Calculated properties

compound & space group & system & functional & result \\
\hline
BiSb$_2$Se$_4$ & R$\bar{3}$m, No. 166 & - & r2SCAN+rVV10 & formation energy per atom -0.2 eV/atom \\
Sc6Al2CN & Fm-3m & +1.2% uniaxial strain along [111] & WC & DOS within ~0.2 eV of E$_F$ 0.341 states/eV per atom \\
intermetallic MgPd$_2$Ag & F$\bar{4}$3m, No. 216 & - & HSE & calculated electronic band gap 0.0 eV \\
CaCuMg14O16 & Pmmm & (100) surface & r2SCAN+U+rVV10 & surface energy 1.1 J m-2 \\